r2SCAN predicts that HfPdGe (P2$_{1}$/m, No. 11) has a magnetic moment of 0.00 μB/formula unit.